DFT results

According to PET-MAD-S 1.6 (machine-learned potential), rhombohedral BaSrPtSi in R3m has a cell volume (hexagonal axes) of 417.1 Å³ and a number of atoms in the cell of 12.
According to MACE-MPA-0 (machine-learned potential), rhombohedral CaCdC₂O₆ in R3̄ has a cell volume (hexagonal axes) of 370.8 Å³ and a number of atoms in the cell of 30.
According to MACE-MPA-0 (machine-learned potential), cubic GeSnO₄ in F4̄3m has a cell volume of 613.1 Å³, a number of formula units Z of 4 and a volume per atom of 25.55 Å³.
At the PBE level, trigonal Au₄Ag₂Pd₃Sb₃ in P3m1 shows a cell volume of 274.6 Å³ and a number of atoms in the cell of 12.